Computed values

r2SCAN predicts that RuMoNb6 [Pm-3, #200] has a mean Bader basin volume (Nb) of 16.0 Å³, a mean Bader basin volume (Mo) of 20.6 Å³ and a mean Bader basin volume (Ru) of 21.9 Å³. r2SCAN+rVV10 gives InGeTe3 [P-31m, #162] an electrons per atom (filled shells, In 5s) of 1.1, a band centre from the valence band top (filled shells, In 5s) of -5.51 eV, an electrons per atom (filled shells, In 5p) of 1.8, an electrons per atom (filled shells, Ge 4s) of 1.4, a band centre from the valence band top (filled shells, Ge 4s) of -9.15 eV and an electrons per atom (filled shells, Ge 4p) of 2.5.